olivine-type calcium thiosilicate, electron transport by r²SCAN + SOC => 900 K Seebeck coefficient when doped to 1e+18 carriers per cubic centimeter -684 μV/K, 900 K Seebeck coefficient when doped to 1e+19 carriers per cubic centimeter -486 μV/K, 900 K Seebeck coefficient when doped to 1e+20 carriers per cubic centimeter -288 μV/K, 900 K Seebeck coefficient when doped to 1e+21 carriers per cubic centimeter -108 μV/K
SnCuY3S7 (P63, No. 173), electron transport by HSE06 + SOC => 900 K Seebeck coefficient when doped to 1e+18 carriers per cubic centimeter -685 μV/K, 900 K Seebeck coefficient when doped to 1e+19 carriers per cubic centimeter -487 μV/K, 900 K Seebeck coefficient when doped to 1e+20 carriers per cubic centimeter -291 μV/K, 900 K Seebeck coefficient when doped to 1e+21 carriers per cubic centimeter -103 μV/K
CaAsO3 (P-1, No. 2), p-type transport by HSE06 + SOC => 900 K Seebeck coefficient when doped to 1e+18 carriers per cubic centimeter 784 μV/K, 900 K Seebeck coefficient when doped to 1e+19 carriers per cubic centimeter 586 μV/K, 900 K Seebeck coefficient when doped to 1e+20 carriers per cubic centimeter 387 μV/K, 900 K Seebeck coefficient when doped to 1e+21 carriers per cubic centimeter 188 μV/K
InAl3As4 (P-43m), electrons by HSE06 + SOC => 900 K Seebeck coefficient when doped to 1e+18 carriers per cubic centimeter -648 μV/K, 900 K Seebeck coefficient when doped to 1e+19 carriers per cubic centimeter -451 μV/K, 900 K Seebeck coefficient when doped to 1e+20 carriers per cubic centimeter -261 μV/K, 900 K Seebeck coefficient when doped to 1e+21 carriers per cubic centimeter -115 μV/K
SrMgF4 (strontium magnesium tetrafluoride) (Cmc21, No. 36), p-type transport by r²SCAN + SOC (remark: The holes are so heavy that they may hop rather than move in bands, which the calculation assumes) => 900 K Seebeck coefficient when doped to 1e+18 carriers per cubic centimeter 898 μV/K, 900 K Seebeck coefficient when doped to 1e+19 carriers per cubic centimeter 699 μV/K, 900 K Seebeck coefficient when doped to 1e+20 carriers per cubic centimeter 501 μV/K, 900 K Seebeck coefficient when doped to 1e+21 carriers per cubic centimeter 303 μV/K
CaZn(CO3)2 (R-3), holes by r²SCAN + SOC => 900 K Seebeck coefficient when doped to 1e+18 carriers per cubic centimeter 855 μV/K, 900 K Seebeck coefficient when doped to 1e+19 carriers per cubic centimeter 657 μV/K, 900 K Seebeck coefficient when doped to 1e+20 carriers per cubic centimeter 459 μV/K, 900 K Seebeck coefficient when doped to 1e+21 carriers per cubic centimeter 262 μV/K
PtSrGe (P213, No. 198), p-type transport by r²SCAN + SOC (remark: The undoped crystal's own electrons and holes change the coefficient by 10 μV/K or more up to 10²¹ per cm³ at 300 K, up to 10²¹ at 600 K and up to 10²¹ at 900 K, and the second set's often at heavier doping and lower temperature too. Those values hang on the overlap, and on giving electrons and holes the same relaxation time. HSE06 gives these bands no gap) => 900 K Seebeck coefficient when doped to 1e+18 carriers per cubic centimeter 21 μV/K, 900 K Seebeck coefficient when doped to 1e+19 carriers per cubic centimeter 21 μV/K, 900 K Seebeck coefficient when doped to 1e+20 carriers per cubic centimeter 21 μV/K, 900 K Seebeck coefficient when doped to 1e+21 carriers per cubic centimeter 21 μV/K
Ag2InGaTe4 (I-4), electrons by HSE06 + SOC => 900 K Seebeck coefficient when doped to 1e+18 carriers per cubic centimeter -347 μV/K, 900 K Seebeck coefficient when doped to 1e+19 carriers per cubic centimeter -172 μV/K, 900 K Seebeck coefficient when doped to 1e+20 carriers per cubic centimeter -93 μV/K
4H-ZnSe (P63mc), electrons by HSE06 + SOC => 900 K Seebeck coefficient when doped to 1e+18 carriers per cubic centimeter -385 μV/K, 900 K Seebeck coefficient when doped to 1e+19 carriers per cubic centimeter -197 μV/K, 900 K Seebeck coefficient when doped to 1e+20 carriers per cubic centimeter -67 μV/K
ordered InSb0.5P0.5 (I-42d, No. 122), p-type transport by r²SCAN + SOC (remark: The undoped crystal's own electrons and holes change the coefficient by 10 μV/K or more up to 10¹⁸ per cm³ at 600 K and up to 10¹⁹ at 900 K, and the second set's often at heavier doping and lower temperature too. Those values, of which some even have their sign reversed, hang on the gap, and on giving electrons and holes the same relaxation time. r2SCAN usually makes a gap too narrow. HSE06 gives these bands a gap of 0.69 eV) => 900 K Seebeck coefficient when doped to 1e+18 carriers per cubic centimeter -49 μV/K, 900 K Seebeck coefficient when doped to 1e+19 carriers per cubic centimeter 379 μV/K, 900 K Seebeck coefficient when doped to 1e+20 carriers per cubic centimeter 237 μV/K, 900 K Seebeck coefficient when doped to 1e+21 carriers per cubic centimeter 104 μV/K
In3TlS5 (C2/m, No. 12), electron transport by HSE06 + SOC => 900 K Seebeck coefficient when doped to 1e+18 carriers per cubic centimeter -692 μV/K, 900 K Seebeck coefficient when doped to 1e+19 carriers per cubic centimeter -494 μV/K, 900 K Seebeck coefficient when doped to 1e+20 carriers per cubic centimeter -300 μV/K, 900 K Seebeck coefficient when doped to 1e+21 carriers per cubic centimeter -128 μV/K
C10H8AgClN2 (C2/c, No. 15), p-type transport by HSE06 + SOC => 900 K Seebeck coefficient when doped to 1e+18 carriers per cubic centimeter 763 μV/K, 900 K Seebeck coefficient when doped to 1e+19 carriers per cubic centimeter 564 μV/K, 900 K Seebeck coefficient when doped to 1e+20 carriers per cubic centimeter 365 μV/K, 900 K Seebeck coefficient when doped to 1e+21 carriers per cubic centimeter 158 μV/K
SrTa2V2O11 (Cm), holes by HSE06 + SOC => 900 K Seebeck coefficient when doped to 1e+18 carriers per cubic centimeter 812 μV/K, 900 K Seebeck coefficient when doped to 1e+19 carriers per cubic centimeter 614 μV/K, 900 K Seebeck coefficient when doped to 1e+20 carriers per cubic centimeter 416 μV/K, 900 K Seebeck coefficient when doped to 1e+21 carriers per cubic centimeter 225 μV/K
Sr4SnO6 (R-3c), electrons by HSE06 + SOC => 900 K Seebeck coefficient when doped to 1e+18 carriers per cubic centimeter -505 μV/K, 900 K Seebeck coefficient when doped to 1e+19 carriers per cubic centimeter -309 μV/K, 900 K Seebeck coefficient when doped to 1e+20 carriers per cubic centimeter -133 μV/K
AlAuTe2 (Pccm, No. 49), p-type transport by r²SCAN + SOC => 900 K Seebeck coefficient when doped to 1e+18 carriers per cubic centimeter 600 μV/K, 900 K Seebeck coefficient when doped to 1e+19 carriers per cubic centimeter 410 μV/K, 900 K Seebeck coefficient when doped to 1e+20 carriers per cubic centimeter 230 μV/K, 900 K Seebeck coefficient when doped to 1e+21 carriers per cubic centimeter 96 μV/K
Ge3Te2Se (P3m1, No. 156), p-type transport by r²SCAN + SOC (remark: The undoped crystal's own electrons and holes change the coefficient by 10 μV/K or more up to 10¹⁸ per cm³ at 600 K and up to 10¹⁹ at 900 K, and the second set's often at heavier doping and lower temperature too. Those values, of which some even have their sign reversed, hang on the gap, and on giving electrons and holes the same relaxation time. r2SCAN usually makes a gap too narrow. HSE06 gives these bands a gap of 0.57 eV) => 900 K Seebeck coefficient when doped to 1e+18 carriers per cubic centimeter -70 μV/K, 900 K Seebeck coefficient when doped to 1e+19 carriers per cubic centimeter 177 μV/K, 900 K Seebeck coefficient when doped to 1e+20 carriers per cubic centimeter 241 μV/K, 900 K Seebeck coefficient when doped to 1e+21 carriers per cubic centimeter 101 μV/K